{"formula": "LiSbO3", "sg": "Pnna, #52", "xc": "DFT-r2SCAN", "vib. entropy (50 K) [J/(mol K)]": 3.5, "vib. entropy (100 K) [J/(mol K)]": 16.5, "vib. entropy (200 K) [J/(mol K)]": 50.0, "vib. entropy (298 K) [J/(mol K)]": 82.0, "vib. entropy (600 K) [J/(mol K)]": 155.0, "vib. entropy (1000 K) [J/(mol K)]": 215.0}
{"formula": "Cu2CdGeTe3Se", "sg": "Cm", "xc": "r2SCAN+rVV10", "isochoric molar heat capacity at 50 K [J/(mol K)]": 85.6, "isochoric molar heat capacity at 100 K [J/(mol K)]": 148.0, "isochoric molar heat capacity at 200 K [J/(mol K)]": 183.2, "isochoric molar heat capacity at 298 K [J/(mol K)]": 192.0, "isochoric molar heat capacity at 600 K [J/(mol K)]": 197.6, "isochoric molar heat capacity at 1000 K [J/(mol K)]": 199.2}
{"formula": "ZnIr2Ti", "sg": "P4/mmm, #123", "xc": "DFT-r2SCAN", "energy above the hull (EAH) [meV per atom]": 39, "cohesion energy [eV atom⁻¹]": 5.86, "N(EF) [per eV per atom]": 0.34, "bare linear specific-heat coefficient γb [mJ/(mol K²)]": 3.20, "theoretical density [g cm⁻³]": 14.6, "formation enthalpy with spin-orbit coupling [eV atom⁻¹]": -0.744}
{"formula": "ZnAu5", "sg": "P4/mmm, #123", "xc": "DFT-r2SCAN", "energy above the hull (EAH) [meV per atom]": 16, "cohesion energy [eV atom⁻¹]": 3.18, "N(EF) [per eV per atom]": 0.26, "bare linear specific-heat coefficient γb [mJ/(mol K²)]": 3.72, "theoretical density [g cm⁻³]": 17.17, "formation enthalpy with spin-orbit coupling [eV atom⁻¹]": -0.086}
{"formula": "NiCo3", "sg": "P6_3/mmc, #194", "case": "at p = 8 GPa", "xc": "PBEsol+DMFT", "Sommerfeld constant [mJ/(mol K²)]": 76.72}
{"formula": "amorphous Sb8Ge5S50Te37", "xc": "r2SCAN+rVV10", "remark": "a learned potential made the glass", "vibrational entropy S_vib at room temperature [k_B per atom]": 4.86, "zero-point energy per atom [meV per atom]": 30.0}
{"formula": "TaGa2Al", "sg": "I4/mmm", "xc": "DFT-r2SCAN", "energy above the hull (EAH) [meV per atom]": 66, "cohesion energy [eV atom⁻¹]": 4.53, "N(EF) [per eV per atom]": 0.15, "bare linear specific-heat coefficient γb [mJ/(mol K²)]": 1.44, "theoretical density [g cm⁻³]": 9.33, "formation enthalpy with spin-orbit coupling [eV atom⁻¹]": -0.222}
{"formula": "InRhFeTi", "sg": "F-43m, #216", "xc": "DFT-r2SCAN", "energy above the hull (EAH) [meV per atom]": 115, "cohesion energy [eV atom⁻¹]": 4.67, "N(EF) [per eV per atom]": 0.62, "bare linear specific-heat coefficient γb [mJ/(mol K²)]": 5.80, "theoretical density [g cm⁻³]": 8.81}
{"formula": "AlCuGe", "sg": "F-43m, #216", "xc": "DFT-r2SCAN", "energy above the hull (EAH) [meV per atom]": 89, "cohesion energy [eV atom⁻¹]": 3.86, "N(EF) [per eV per atom]": 0.23, "bare linear specific-heat coefficient γb [mJ/(mol K²)]": 1.62, "theoretical density [g cm⁻³]": 5.71}
{"formula": "Al2PdIr2FeTi2", "sg": "P-4m2, #115", "case": "biaxially strained by +1% in the (001) plane", "xc": "PBEsol+DMFT", "Sommerfeld constant [mJ/(mol K²)]": 23.128}
{"formula": "SrMnAuP", "sg": "P4/nmm", "xc": "DFT-r2SCAN", "energy above the hull (EAH) [meV per atom]": 61, "cohesion energy [eV atom⁻¹]": 3.82, "N(EF) [per eV per atom]": 0.39, "bare linear specific-heat coefficient γb [mJ/(mol K²)]": 3.72, "theoretical density [g cm⁻³]": 7.10, "formation enthalpy with spin-orbit coupling [eV atom⁻¹]": -0.860}
{"formula": "Co12NiPd3", "sg": "P-6m2", "xc": "PBEsol+DMFT", "Sommerfeld constant [mJ/(mol K²)]": 300.8}
{"formula": "Al3Ru4Ge", "sg": "P4/mmm, #123", "case": "in the unit cell of Fe4Al3Ge", "xc": "PBEsol+DMFT", "Sommerfeld constant [mJ/(mol K²)]": 11.440}
{"formula": "Ir9YLa2", "sg": "R-3m, #166", "xc": "DFT-r2SCAN", "energy above the hull (EAH) [meV per atom]": 36, "cohesion energy [eV atom⁻¹]": 6.92, "N(EF) [per eV per atom]": 0.80, "bare linear specific-heat coefficient γb [mJ/(mol K²)]": 22.7, "theoretical density [g cm⁻³]": 15.91, "formation enthalpy with spin-orbit coupling [eV atom⁻¹]": -0.580}
{"formula": "BiP2O7", "sg": "P2_1, #4", "xc": "DFT-r2SCAN", "energy above the hull (EAH) [meV per atom]": 109, "cohesion energy [eV atom⁻¹]": 4.83, "N(EF) [per eV per atom]": 0.28, "bare linear specific-heat coefficient γb [mJ/(mol K²)]": 6.5, "theoretical density [g cm⁻³]": 4.19, "formation enthalpy with spin-orbit coupling [eV atom⁻¹]": -1.882}
{"formula": "Ga4Cr", "sg": "Im-3m, #229", "xc": "DFT-r2SCAN", "energy above the hull (EAH) [meV per atom]": 0.0, "cohesion energy [eV atom⁻¹]": 3.07, "N(EF) [per eV per atom]": 0.08, "bare linear specific-heat coefficient γb [mJ/(mol K²)]": 0.90, "theoretical density [g cm⁻³]": 6.26}